DFT results

| formula | space group | functional | result |
|---|---|---|---|
| MgFe2Br8 | C2/m | r2SCAN+U+rVV10 | hole mass along the b-axis 2.1 m_0; effective mass of holes at 3° to the ab-plane normal 5.7 m_0; hole effective mass mh* at 3° from [100] 19 m_0 |
| AcFe₂Cl₈ | P1̄ | r2SCAN+U+rVV10 | mh* along [11̄0] 4.1 m_0 |
| Cs₂Hg(CO₃)₂ | C2/m | r2SCAN | hole mass along the b-axis 0.57 m_0; hole mass mh at 2 degrees from [101̄] 37 m_0 |
| LaNiPuO6 | P-31c | r2SCAN+U | ab-plane hole mass 5.5 m_0 |
| SrPuBr4 | R-3m | r2SCAN+rVV10 | ab-plane hole mass 5.2 m_0 |
| Na₅InO₄ | Pmmn | r2SCAN | effective mass of holes in the a direction 4.7 m_0; hole mass along the b-axis 10 m_0; hole effective mass along c 21 m_0 |
| SmCuS2 | P21/c | r2SCAN | hole mass mh at 7 degrees from [101] 0.38 m_0; hole mass mh at 10 degrees from [101̄] 1.3 m_0; hole mass along the b-axis 1.6 m_0 |
| Nb₂MoO₈ | P1 | r2SCAN | hole mass along the b-axis 1.1 m_0; effective mass of holes in the a direction 2.9 m_0; mh* (⊥ ab plane) 28 m_0 |
| Tl₂SbCl₅ | C2 | r2SCAN+rVV10 | hole mass along the b-axis 0.80 m_0; hole effective mass along c 1.3 m_0; hole effective mass perpendicular to the bc plane 27 m_0 |
| CoSb₂O₃I₂ | P1̄ | r2SCAN+U+rVV10 | hole mass mh at 14 degrees from [110] 0.98 m_0; hole mass mh at 24 degrees from [11̄0] 1.1 m_0; effective mass of holes at 14° to the ab-plane normal 8.7 m_0 |
| NaPuMo₂O₈ | I4̄ | r2SCAN | ab-plane hole mass 20 m_0 |
| InGaSe₃ | P2₁/m | r2SCAN+rVV10 | hole mass along the b-axis 0.27 m_0; hole mass mh at 5 degrees from [101̄] 4.9 m_0; hole mass mh at 27 degrees from [101] 12 m_0 |